Simulation summary

Q: What does HISS give for Sn2BiSbSe5 [Cm, no. 8]?
A: The unit cell volume is 534.0 Å³ and the number of formula units Z is 2.

Task: estimate the r²SCAN result for K3MgCoBiO6 [C2, no. 5].
Answer: unit-cell volume 326.1 Å³ and number of formula units Z 2

Q: What does MS-PBEl give for MgP2 [Pna2_1, no. 33]?
A: The unit cell volume (Z = 4) is 281.7 Å³ and the volume per atom is 23.47 Å³.

Task: estimate the HSE result for Nb2N [P6_3/mmc, no. 194].
Answer: volume of the conventional unit cell 80.21 Å³ and number of atoms in the cell 6

Task: estimate the HSE result for FrK3Br4 [Cmmm, no. 65].
Answer: unit cell volume (16 atoms) 657.5 Å³

Q: What does r2SCAN+rVV10 give for KHg2F8 [C2/m, no. 12]?
A: The cell volume is 369.6 Å³ and the number of atoms in the cell is 22.

Task: estimate the r2SCAN+rVV10 result for Ru3P4 [Pnma, no. 62].
Answer: unit cell volume 405.7 Å³, number of atoms in the cell 28 and volume per atom 14.49 Å³

Task: estimate the GFN1-xTB (tight binding) result for Ag4FCl3 [P4/mmm, no. 123].
Answer: conventional cell volume 161.7 Å³ and number of atoms in the cell 8

Task: estimate the r²SCAN result for NaPbYF6 [P42nm].
Answer: volume of the conventional unit cell (18 atoms) 309.4 Å³ and volume per atom 17.19 Å³

Q: What does PET-MAD-S 1.6 (machine-learned potential) give for GaSb11 [Cm, no. 8]?
A: The unit-cell volume is 723.7 Å³, the number of atoms in the cell is 24 and the volume per atom is 30.15 Å³.

Q: What does DFT-LDA give for Sn4SSe2Te [Cmmm, no. 65]?
A: The unit cell volume is 417.9 Å³ and the number of formula units Z is 2.

Q: What does MS2 give for AlVO4 [F-43m, no. 216]?
A: The cell volume V (24 atoms) is 508.2 Å³.

Q: What does GGA-PBEsol give for Sr2CaMoO6 [Fm-3m, no. 225]?
A: The unit-cell volume (Z = 4) is 553.1 Å³.

Task: estimate the GGA-PBE result for Ga4P3As [Amm2, no. 38].
Answer: unit cell volume 344.7 Å³, number of atoms in the cell 16 and volume per atom 21.54 Å³

Q: What does r²SCAN give for NiCrTiS4 [Cm, no. 8]?
A: The cell volume is 227.6 Å³ and the number of atoms in the cell is 14.

Q: What does r²SCAN give for Ga6P7H3 [P1, no. 1]?
A: The conventional cell volume (Z = 1) is 290.1 Å³.